- BAlP2 (P3m1): GGA-PBEsol unit-cell volume (4 atoms) 63.09 Å³
- Cu2CoAl2 (Fmmm): MACE-MPA-0 (machine-learned potential) volume of the conventional unit cell 243.7 Å³, number of atoms in the cell 20
- CaSrS2 (P4/mmm): r²SCAN cell volume 102.2 Å³, number of formula units Z 1
- WVP2 (P63/mmc): GGA-PBEsol unit cell volume 108.6 Å³, number of atoms in the cell 8
- Na2TeF6 (P-31c): PET-MAD-S 1.6+D3(BJ) (machine-learned potential) conventional cell volume 262.9 Å³, number of atoms in the cell 18
- GaCuBa (P63/mmc): r²SCAN conventional cell volume 160.3 Å³, number of formula units Z 2, volume per atom 26.72 Å³
- Al3Cu2Pr3 (Cmcm): r²SCAN unit-cell volume (32 atoms) 720.6 Å³
- Ti2Br3Cl5 (P1): PBE+D3(BJ) unit cell volume 266.5 Å³, number of formula units Z 1
- NaMgP (P4/nmm): r²SCAN volume of the unit cell 127.6 Å³, number of atoms in the cell 6, volume per atom 21.27 Å³
- Ga7PAs6 (R3m): GGA-PBE conventional cell volume (hexagonal axes, Z = 3) 979.0 Å³
- Cr3Ti2Sc (P4/mmm): GGA-PBEsol (remark: not the ground state) cell volume V (6 atoms) 88.23 Å³
- Bi2O2Te (P-3m1): r²SCAN volume of the conventional unit cell 105.6 Å³, number of formula units Z 1
- GaPd2Sr5 (I4/mcm): r²SCAN cell volume 1042 Å³, number of atoms in the cell 32
- C1b SnPtMn: LAK cell volume (12 atoms) 252.0 Å³
- ordered In0.5Al0.5P0.5As0.5 (R3m): GGA-PBE unit-cell volume (hexagonal axes) 298.0 Å³, number of atoms in the cell 12
- AlTi4C2S (P-6m2): rSCAN cell volume V (Z = 1) 105.5 Å³
- GaNiPtHf (P-6m2): TM cell volume 123.4 Å³, number of formula units Z 2, volume per atom 15.43 Å³
- CaAl9TiO18B (P63/m): r²SCAN unit cell volume 543.0 Å³, number of formula units Z 2
- PbInCuTe3Se (P1): GGA-PBEsol volume of the unit cell 215.3 Å³, number of atoms in the cell 7, volume per atom 30.76 Å³
- Sn7C (Cm): HSE volume of the conventional unit cell 471.0 Å³, number of formula units Z 2
- Ca3O5H4 (R-3m): r2SCAN+rVV10 unit cell volume (hexagonal axes) 393.8 Å³, number of formula units Z 3, volume per atom 10.94 Å³
- Tl6Pd (P4/mmm): r²SCAN conventional cell volume (7 atoms) 195.4 Å³
- Mn2CoSc3 (P4/mmm): GGA-PBEsol conventional cell volume (Z = 1) 93.72 Å³
- Mn6Na5Sb4P2 (I4/mmm): GGA-PBE cell volume V (Z = 2) 745.6 Å³, volume per atom 21.93 Å³